Computed values

At the AK13 level, Ac1 B1 Li2 S4 (I-42m, no. 121) shows an average high-frequency dielectric constant of 4.661, a directionally averaged long-wavelength refractive index of 2.159 and a double refraction (ne − no) of 0.052.
According to DFT-r2SCAN, ZnCdTe2 (Pmn21) has an average high-frequency dielectric constant of 7.605 and a directionally averaged long-wavelength refractive index of 2.758.
At the DFT-PBEsol level, La1 Ni1 Sb1 (F-43m, no. 216) (remark: doubtful) shows an average high-frequency dielectric constant of 21.16, an orientation-averaged phonon thermal conductivity at 300 K of 2.577 W m⁻¹ K⁻¹, a directionally averaged lattice thermal conductivity at 300 K without isotope scattering of 2.593 W m⁻¹ K⁻¹ and a directionally averaged long-wavelength refractive index of 4.600.
According to DFT-r2SCAN, Cs1 K1 Mg4 Rb2 Sb4 (I4mm, no. 107) has an average high-frequency dielectric constant of 6.608 and a directionally averaged long-wavelength refractive index of 2.571.